YPd4Ge2 [No. 136] was studied in r2SCAN, where its reflectivity for light of wavelength 450 nm equals 53 %, its reflectivity for light of wavelength 550 nm equals 55 %, its reflectivity for light of wavelength 633 nm equals 59 % and its reflectivity for light of wavelength 650 nm equals 61 %. Within PBEsol on HSE06 bands + spin-orbit coupling, p-type carriers in half-Heusler ZrCoBi is found to have a charge-carrier drift mobility μ at a temperature of 300 K of 130 cm²/(V s), a weighted mobility (T = 300 K) of 180 cm²/(V s), a diffusion coefficient D at 300 K of 3.4 cm²/s, a transport relaxation time τ at 300 K of 63 fs, a percent of resistivity from LA and TA phonons (rounded to the nearest 5%) of 20 and a m*_cond(300 K) of 0.83 m_e. Within HSE06, C7H13EuN2O12 [No. 2] is found to have a calculated lowest direct bandgap of 2.96 eV. Within HSE06, Mn2Pd3Ge [No. 164] (at 6 GPa) is found to have a calculated band gap Eg of 0.0 eV. SiBr2Cl [C2/m] (at 2 GPa) was studied in BEEF-vdW (remark: without LO-TO splitting), where its highest-frequency Γ mode without LO–TO splitting equals 580 1/cm. C8H5NO [No. 14] was studied in r²SCAN+rVV10, where its me* at 2° from c equals 2.5 m_e, its electron effective mass me* along the b direction equals 9.1 m_e and its electron effective mass m* along a direction tilted 2° from the reciprocal axis a* equals 14 m_e. Within r2SCAN, BaY(BO3)2 [R-3] is found to have a principal EFG component Vzz at the B site of 2.69 ×10²¹ V/m², a boron electric field gradient (EFG) asymmetry parameter of 0.00, a magnitude of e²qQ/h at the B site of 2.64 MHz, a highest ν_NQR(B) of 1.32 MHz, a principal EFG component Vzz at the O site of 2.54 ×10²¹ V/m² and an oxygen electric field gradient (EFG) asymmetry parameter of 0.97. Within r2SCAN, Ti2FeIrSb2 [R3m] is found to have an average Bader volume per Ti atom of 11.2 Å3, an average Bader volume per Fe atom of 15.8 Å3, an average Bader volume per Ir atom of 24.3 Å3 and an average Bader volume per Sb atom of 24.4 Å3.